crystal & space group & system & method & remark & E$_{surf}$ [J/m²] \\
\hline
(10$\bar{1}$0) D019 Fe$_{3}$Sn surface & - & - & r2SCAN meta-GGA & - & 1.18 \\
(100) Cs$_{2}$Ba$_{2}$(CO$_{3}$)$_{3}$ surface & I2$_{1}$3, No. 199 & - & r2SCAN+rVV10 & - & 0.54 \\
(30$\bar{3}$2) HgInPb$_{3}$Bi surface & P$\bar{6}$, No. 174 & - & DFT-LDA & - & 0.48 \\
(001) ScAsS surface & P4/nmm, No. 129 & - & r2SCAN meta-GGA & - & 0.59 \\
MgRhCuSn & F-43m & (110) surface, 11.1 Å film & vdW-DF-cx & doubtful: it includes the strain energy of another functional's geometry & 1.30 \\
(100) Ag$_{16}$PbMg$_{7}$Ge$_{8}$Se$_{32}$ surface & P$\bar{4}$, No. 81 & - & r2SCAN meta-GGA & - & 0.37 \\
(100) V$_{7}$Sn surface & I4/mmm, No. 139 & 8.5 Å thick film & MACE-MPA-0 (machine-learned potential) & - & 2.05 \\
(01-18)-oriented Pt3ZnB surface & R-3m & - & r2SCAN meta-GGA & - & 1.48 \\